DFT results

crystal  space group  functional  energy above hull [meV/atom]  cohesive energy [eV/atom]  states at Fermi level [per eV per atom]  unenhanced Sommerfeld coefficient [mJ/(mol K²)]  density [g/cm³]  formation energy with spin-orbit coupling [eV/atom]
Bi3Ir3O11  Pn-3  DFT (r2SCAN)  0.0  4.60  0.20  8.0  11.03  -1.042